When GaPb2LiBr6 (space group R3) is calculated with r²SCAN shifted to the HSE06 gap with spin–orbit coupling, the ordinary-ray index of refraction at a wavelength of 589 nm is 2.41 and the index of refraction along c at a wavelength of 589 nm is 2.39. We ran r2SCAN on AgHgF4 (space group I4/mcm) and found that its cell volume per atom is 14.0 Å^3/atom. We ran r2SCAN on RbSr4B3O9 (space group Ama2) and found that its electron density-of-states effective mass is 0.49 m0, its CB effective density of states at 300 K is 8.5e+18 cm^-3, its E_CB2 − E_CB1 is 0.73 eV, its effective mass (holes) is 9.2 m0, its hole DOS mass m_dh is 8.5 m0 and its effective density of states in the valence band at 300 K is 6.2e+20 cm^-3. When Cr21Fe2C6 (space group Fm-3m) is calculated with r2SCAN, the elastic constant C11 is 405 GPa, the elastic constant C12 is 153 GPa and the elastic constant C44 is 150 GPa. When type-I clathrate Cu3Ba4Ge20 is calculated with r²SCAN+D3, the E_f is -0.33 eV per atom. We ran r²SCAN+rVV10 on C5H9N3O2 (space group P2_1/c) and found that its energy above hull (E_hull) is 194 meV per atom, its atomization energy per atom is 4.50 eV per atom and its mass density is 1.46 g/cc. We ran HSE06+D3 on Bi3SbSe2Te4 (space group Pm) and found that its calculated VBM–CBM gap is 0.59 eV. We ran r2SCAN on Ca6CoC2N7 (space group P2_12_12) and found that its maximum sphere-projected spin moment is 1.59 μB and its E(best non-AM order) − E(best AM order) is -8.4 meV per magnetic atom. We ran r2SCAN on the (110) surface of Hf2Zr2CuAu (space group P4/mmm) and found that its work function φ is 3.84 eV. We ran PET-MAD-S 1.6+D3(BJ) (machine-learned potential) on In4BAsP2Sb2 (space group Cm) and found that its E_f is -0.13 eV per atom. When SrBa2S3 (space group P-3m1) is calculated with PBEsol, the mean electronic dielectric constant ε_∞ is 4.977, the long-wavelength index of refraction (isotropic average) is 2.231 and the birefringence Δn (n_e − n_o) is 0.004. We ran PBEsol on Al3NiPt2Hf3 (space group P-62m) (+2.4% uniaxial deformation along [0001], cell otherwise fixed) and found that its calculated VBM–CBM gap is 0.00 eV. When a neutral calcium vacancy (site 1 of 2) in Ca2KO6I (space group R3) (supercell of 40 atoms) is calculated with HSE06, the calculated largest energy gap near the Fermi level is 3.071 eV, the calculated HOMO-LUMO gap is 0.270 eV, the net μ_spin per cell is 2 μB and the maximum site-projected spin moment is 0.429 μB. We ran r2SCAN on Ca2NaKI2Br4 (space group Amm2) and found that its cell volume per atom is 33.9 Å^3/atom. When SnTiSe4 (space group P-3m1) is calculated with optB86b-vdW, the density of states N(E) averaged over approximately E_F ± 0.2 eV is 0.210 states/eV per atom. We ran PBEsol on HfCrRuAl (space group F-43m) (+1.6% biaxial strain in the (111) plane) and found that its maximum site-projected spin moment is 2.783 μB, its energy relative to the unstrained structure is 8.488 meV per atom and its avg. in-plane stress (+ = tension) is 5.640 GPa.